Task: estimate the r2SCAN result for marcasite iron ditelluride(101) (No. 58) (Te termination above Fe).
Answer: E_surf 0.7 J m⁻²

Task: estimate the r2SCAN result for Eu1 Ni1 Si2 (No. 63).
Answer: d ln M/d ln V 0.06 and bulk modulus −V(∂P/∂V) 103 GPa

Q: What does r2SCAN with HSE06 band edges give for a Ti self-interstitial (Ti_i) in strontium titanate (No. 74) (remark: further charges may be stable; By its imaginary polar vibration the perfect crystal would distort at 0 K, and these numbers are for the undistorted form)?
A: The zero-phonon line energy E_ZPL for capture of a hole by the defect with charge +3 is 2.64 eV, the reorganisation energy λ for hole capture by a centre of charge +3 is 0.68 eV, the mean phonon energy ħω for hole capture at q = +3 is 61 meV, the Huang–Rhys factor (lower bound) for hole capture in the +3 charge state is 11.3, the classical barrier ΔEb for non-radiative hole capture in the +3 charge state is 1.39 eV and the luminescence peak if a centre of charge +3 captures a hole radiatively is 1.95 eV.

Q: What does r2SCAN+rVV10 give for Cl2 Cs1 Ge1 I1 (No. 8)?
A: The electron m* (∥ c) is 0.052 m_0, the b-axis electron effective mass is 1.6 m_0 and the electron effective mass along a is 1.6 m_0.

Task: estimate the r2SCAN result for Cu5 Nd5 O13 (No. 10).
Answer: G 70.0 GPa, Young modulus 184 GPa, Poisson's ratio 0.31, ρ_calc 7.69 g cm⁻³, bulk modulus −V(∂P/∂V) 162 GPa and universal anisotropy index A^U 0.41

Q: What does r2SCAN give for FeNi6Sb (P4/mmm)?
A: The G is 86.5 GPa, the Young modulus is 226 GPa, the Poisson's ratio is 0.30, the ρ_calc is 9.35 g cm⁻³, the bulk modulus −V(∂P/∂V) is 193 GPa and the universal anisotropy index A^U is 0.24.

Q: What does rVV10 give for LuScS2BrCl (Pmm2)?
A: The volume per atom is 26 Å^3/atom.

Q: What does r2SCAN give for Fe1 Hf4 S8 (No. 12)?
A: The ΔHf is -1.6 eV/atom.

Task: estimate the dielectric-dependent PBE0 result for the a-Ba2Sc2O5/SiGe3 interface (remark: a learned potential made the glass; this method failed its lab check).
Answer: calculated Eg,ins 4.741 eV

Q: What does BEEF-vdW give for a neutral Ag-on-Cu antisite defect (Ag_Cu) (8-fold site) in Ag1 Al1 Cu2 (No. 99) (32-atom cell)?
A: The density of states within about 0.4 eV of the Fermi energy is 0.259 states/eV per atom.

Task: estimate the r2SCAN result for Fe3 Mn1 Ti2 (No. 166).
Answer: average Bader volume of Ti 11.1 Å³, average Bader volume of Mn 14.3 Å³ and average Bader volume of Fe 14.7 Å³

Task: estimate the r2SCAN+rVV10 with HSE06 band edges result for Fm-3m Mg2Si(111) on C2/m NiPS3(001).
Answer: barrier height for holes going from Mg2Si to NiPS3 1.99 eV and barrier height for electrons going from NiPS3 to Mg2Si -0.469 eV

Q: What does r2SCAN give for Ba1 O8 P2 Sr2 (No. 166)?
A: The ab-plane hole mass is 6.2 m_0 and the c-axis hole mass mh,c is 2.9 m_0.

Q: What does r2SCAN give for Y2ScPt4Ga3 (P-4m2)?
A: The bulk elastic modulus is 134 GPa.

Task: estimate the r2SCAN result for Ga1 La2 Ni3 Sn4 (No. 115).
Answer: average interband ε₂ between 800 and 2500 nm 26

Q: What does HSE06 give for Ge2 Si3 Sn1 (No. 156)?
A: The ΔHf is 0.1 eV/atom.